Calculations on Na2Mn(SO4)2·2H2O (space group P21/c) with r2SCAN+U yield a mean field temperature of 7.0 K and a Curie Weiss temperature of -7.1 K.